Simulation summary

* trigonal Hf4Si2CO [P-3m1, #164]: HSE06 conventional cell volume 120.0 Å³, number of formula units Z 1, volume per atom 15.00 Å³